Calculated properties

formula; symmetry; theory; share of polar phonons in the pure crystal's scattering of electrons at 300 K [%]; ratio of the best axis's peak power factor with electrons at 300 K by AMSET to the worst axis's at that doping; peak power factor with electrons at 300 K by AMSET along the best axis [μW/(cm K²)]; conductivity with 10¹⁹ electrons per cm³ at 300 K by AMSET [S/cm]; mobility with 10¹⁹ electrons per cm³ at 300 K by AMSET [cm²/(V s)]
Cd2Si2BiAs3; C2; AMSET without the carriers' screening of phonons (r2SCAN's bands fitted to HSE06's, with spin-orbit coupling); 96; 1.4; 9.4; 1837; 1147